Computed values

[r²SCAN] Ag2SbAsSe4 in Imma: absorption cross section per unit volume of a small sphere in water from 400 to 700 nm = 6.1 μm²/μm³, absorption cross section per unit volume of a small sphere in water from 700 to 1350 nm = 1.4 μm²/μm³
[r²SCAN] ScNi₅As in P4/mmm: absorption cross section per unit volume of a small sphere in water from 400 to 700 nm = 14 μm²/μm³, absorption cross section per unit volume of a small sphere in water from 700 to 1350 nm = 2.7 μm²/μm³
[r²SCAN] Ba₅Mg₄Zn₄ in I4/m: absorption cross section per unit volume of a small sphere in water from 400 to 700 nm = 23 μm²/μm³, absorption cross section per unit volume of a small sphere in water from 700 to 1350 nm = 5.6 μm²/μm³
[r²SCAN] NbMn₄P₂ in P4₂/mnm: absorption cross section per unit volume of a small sphere in water from 400 to 700 nm = 12 μm²/μm³, absorption cross section per unit volume of a small sphere in water from 700 to 1350 nm = 4.3 μm²/μm³
[r²SCAN] CoNi in Pnma: absorption cross section per unit volume of a small sphere in water from 400 to 700 nm = 11 μm²/μm³, absorption cross section per unit volume of a small sphere in water from 700 to 1350 nm = 3.3 μm²/μm³
[r²SCAN] Y4Mg3In in R-3m: absorption cross section per unit volume of a small sphere in water from 400 to 700 nm = 17 μm²/μm³, absorption cross section per unit volume of a small sphere in water from 700 to 1350 nm = 5.9 μm²/μm³
[r²SCAN] Mg₂Co₃P in P6₃/mmc: absorption cross section per unit volume of a small sphere in water from 400 to 700 nm = 14 μm²/μm³, absorption cross section per unit volume of a small sphere in water from 700 to 1350 nm = 4.6 μm²/μm³
[r²SCAN] FeCoAl2 in Pmma: absorption cross section per unit volume of a small sphere in water from 400 to 700 nm = 19 μm²/μm³, absorption cross section per unit volume of a small sphere in water from 700 to 1350 nm = 6.3 μm²/μm³
[r²SCAN] Y2Pt3AgGa4 in P-4m2: absorption cross section per unit volume of a small sphere in water from 400 to 700 nm = 26 μm²/μm³, absorption cross section per unit volume of a small sphere in water from 700 to 1350 nm = 4.7 μm²/μm³
[r²SCAN] Sr₃In₂Ga₂ in C2/m: absorption cross section per unit volume of a small sphere in water from 400 to 700 nm = 23 μm²/μm³, absorption cross section per unit volume of a small sphere in water from 700 to 1350 nm = 6.1 μm²/μm³
[r2SCAN+rVV10] La₄FeBi₂ in I4/mmm: absorption cross section per unit volume of a small sphere in water from 400 to 700 nm = 13 μm²/μm³, absorption cross section per unit volume of a small sphere in water from 700 to 1350 nm = 7.1 μm²/μm³
[r²SCAN] La₃Cu₂Ag₄ in C2/m: absorption cross section per unit volume of a small sphere in water from 400 to 700 nm = 33 μm²/μm³, absorption cross section per unit volume of a small sphere in water from 700 to 1350 nm = 3.3 μm²/μm³
[r²SCAN] CaAuGaAl in Amm2: absorption cross section per unit volume of a small sphere in water from 400 to 700 nm = 13 μm²/μm³, absorption cross section per unit volume of a small sphere in water from 700 to 1350 nm = 6.2 μm²/μm³
[r²SCAN] BaAu₁₀Sn in Pmmm: absorption cross section per unit volume of a small sphere in water from 400 to 700 nm = 23 μm²/μm³, absorption cross section per unit volume of a small sphere in water from 700 to 1350 nm = 4.5 μm²/μm³
[r²SCAN] Ta3Rh7 in C2/m: absorption cross section per unit volume of a small sphere in water from 400 to 700 nm = 7.5 μm²/μm³, absorption cross section per unit volume of a small sphere in water from 700 to 1350 nm = 3.7 μm²/μm³
[r²SCAN] LaHfPt in P4/nmm: absorption cross section per unit volume of a small sphere in water from 400 to 700 nm = 17 μm²/μm³, absorption cross section per unit volume of a small sphere in water from 700 to 1350 nm = 6.4 μm²/μm³
[r²SCAN] TiAl in Pmma: absorption cross section per unit volume of a small sphere in water from 400 to 700 nm = 13 μm²/μm³, absorption cross section per unit volume of a small sphere in water from 700 to 1350 nm = 5.2 μm²/μm³
[r²SCAN] Pd₈CuZn₂ in C2/m: absorption cross section per unit volume of a small sphere in water from 400 to 700 nm = 18 μm²/μm³, absorption cross section per unit volume of a small sphere in water from 700 to 1350 nm = 4.0 μm²/μm³
[r²SCAN] La₃Ni₄Ge₄ in Immm: absorption cross section per unit volume of a small sphere in water from 400 to 700 nm = 19 μm²/μm³, absorption cross section per unit volume of a small sphere in water from 700 to 1350 nm = 7.5 μm²/μm³
[r²SCAN] SrTaGe3 in P63/mmc: absorption cross section per unit volume of a small sphere in water from 400 to 700 nm = 13 μm²/μm³, absorption cross section per unit volume of a small sphere in water from 700 to 1350 nm = 4.4 μm²/μm³
[r²SCAN] PtAg₅Zn₆ in Immm: absorption cross section per unit volume of a small sphere in water from 400 to 700 nm = 28 μm²/μm³, absorption cross section per unit volume of a small sphere in water from 700 to 1350 nm = 0.92 μm²/μm³
[r²SCAN] Mg₂TiIr₅Si₂ in P4/mbm: absorption cross section per unit volume of a small sphere in water from 400 to 700 nm = 13 μm²/μm³, absorption cross section per unit volume of a small sphere in water from 700 to 1350 nm = 3.6 μm²/μm³
[r²SCAN] DyPt₄In₄ in P6₃/mmc: absorption cross section per unit volume of a small sphere in water from 400 to 700 nm = 21 μm²/μm³, absorption cross section per unit volume of a small sphere in water from 700 to 1350 nm = 5.7 μm²/μm³
[r²SCAN] Y₂NiCu₃Ge₄ in P4̄m2: absorption cross section per unit volume of a small sphere in water from 400 to 700 nm = 17 μm²/μm³, absorption cross section per unit volume of a small sphere in water from 700 to 1350 nm = 6.6 μm²/μm³
[r²SCAN] Ca₂Au₆Ge₃ in P6̄2m: absorption cross section per unit volume of a small sphere in water from 400 to 700 nm = 23 μm²/μm³, absorption cross section per unit volume of a small sphere in water from 700 to 1350 nm = 4.4 μm²/μm³
[r²SCAN] SrPd2GaAl in P4/nmm: absorption cross section per unit volume of a small sphere in water from 400 to 700 nm = 36 μm²/μm³, absorption cross section per unit volume of a small sphere in water from 700 to 1350 nm = 3.9 μm²/μm³
[r²SCAN] Mg₅In₄ in P6₃/mcm: absorption cross section per unit volume of a small sphere in water from 400 to 700 nm = 5.4 μm²/μm³, absorption cross section per unit volume of a small sphere in water from 700 to 1350 nm = 1.2 μm²/μm³
[r²SCAN] SrCaPt₂Zn in Imm2: absorption cross section per unit volume of a small sphere in water from 400 to 700 nm = 22 μm²/μm³, absorption cross section per unit volume of a small sphere in water from 700 to 1350 nm = 9.3 μm²/μm³
[r²SCAN] Cu₅Au₂Ge in I4/mmm: absorption cross section per unit volume of a small sphere in water from 400 to 700 nm = 23 μm²/μm³, absorption cross section per unit volume of a small sphere in water from 700 to 1350 nm = 3.3 μm²/μm³
[r2SCAN+rVV10] Sr₂BiSe₄ in Pbam: absorption cross section per unit volume of a small sphere in water from 400 to 700 nm = 5.1 μm²/μm³, absorption cross section per unit volume of a small sphere in water from 700 to 1350 nm = 11 μm²/μm³
[r²SCAN] HfTaRu₂ in P4/mmm: absorption cross section per unit volume of a small sphere in water from 400 to 700 nm = 8.3 μm²/μm³, absorption cross section per unit volume of a small sphere in water from 700 to 1350 nm = 6.9 μm²/μm³
[r²SCAN] Ir₂PtZn₄ in Cmmm: absorption cross section per unit volume of a small sphere in water from 400 to 700 nm = 20 μm²/μm³, absorption cross section per unit volume of a small sphere in water from 700 to 1350 nm = 5.3 μm²/μm³